Computed values

At the PBEsol+DMFT level, BiFNiPb (P4/nmm) (+1.5% axial strain in the [001] direction) shows a Sommerfeld constant of 7.932 mJ/(mol K²).
According to PBEsol+DMFT, Al5Ru2Ti (Pmmm) has a Sommerfeld constant of 6.280 mJ/(mol K²).
At the r²SCAN+rVV10 level, SrCl2·2H2O (C2/c) shows a vibrational contribution to the entropy at 50 K of 18.9 J/(mol K), a vibrational contribution to the entropy at 100 K of 58.5 J/(mol K), a vibrational contribution to the entropy at 200 K of 128.7 J/(mol K), a vibrational contribution to the entropy at 298 K of 180.9 J/(mol K), a vibrational contribution to the entropy at 600 K of 290.7 J/(mol K) and a vibrational contribution to the entropy at 1000 K of 382.5 J/(mol K). When SrCl2·2H2O (C2/c) is measured, the standard entropy is 217.57 J/(mol K) for SrCl2(H2O)2 (298 K).
According to r2SCAN, Pt3Sc4 (R-3m) has an energy above the hull (EAH) of 4 meV per atom, a cohesion energy of 5.94 eV atom⁻¹, an electronic density of states at the Fermi level N(EF) of 0.48 per eV per atom, an unrenormalized Sommerfeld coefficient γ0 of 7.91 mJ/(mol K²), a theoretical density of 9.31 g/cm³ and a formation enthalpy with spin-orbit coupling of -1.189 eV atom⁻¹.
According to r²SCAN+rVV10, La6P2SeS3 (C2/m) has an energy above the hull (EAH) of 8 meV per atom, a cohesion energy of 5.96 eV atom⁻¹, an electronic density of states at the Fermi level N(EF) of 0.40 per eV per atom, an unrenormalized Sommerfeld coefficient γ0 of 11.2 mJ/(mol K²) and a theoretical density of 5.59 g/cm³.
At the r2SCAN level, K2LiF4 (C2/m) shows an energy above the hull (EAH) of 64 meV per atom, a cohesion energy of 3.53 eV atom⁻¹, an electronic density of states at the Fermi level N(EF) of 0.86 per eV per atom, an unrenormalized Sommerfeld coefficient γ0 of 14.14 mJ/(mol K²) and a theoretical density of 2.66 g/cm³.
At the PBEsol+DMFT level, CaRhSi5 (P4/mmm) shows a Sommerfeld constant of 5.033 mJ/(mol K²).
At the r2SCAN level, GeNb (Cmcm) shows an energy above the hull (EAH) of 74 meV per atom, a cohesion energy of 5.54 eV atom⁻¹, an electronic density of states at the Fermi level N(EF) of 0.41 per eV per atom, an unrenormalized Sommerfeld coefficient γ0 of 1.92 mJ/(mol K²) and a theoretical density of 7.94 g/cm³.
According to PBEsol+DMFT, BaCoLaSe4 (I4mm) has a Sommerfeld constant of 15.638 mJ/(mol K²).
At the PBEsol+DMFT level, AlCNb (P4/nmm) shows a Sommerfeld constant of 3.279 mJ/(mol K²).
At the PBEsol+DMFT level, CuFeGa8Rh6 (I4/mmm) shows a Sommerfeld constant of 32.88 mJ/(mol K²).
According to r2SCAN, Ga6La (P4/nbm) has an energy above the hull (EAH) of 15 meV per atom, a cohesion energy of 3.40 eV atom⁻¹, an electronic density of states at the Fermi level N(EF) of 0.17 per eV per atom, an unrenormalized Sommerfeld coefficient γ0 of 2.80 mJ/(mol K²) and a theoretical density of 6.50 g/cm³.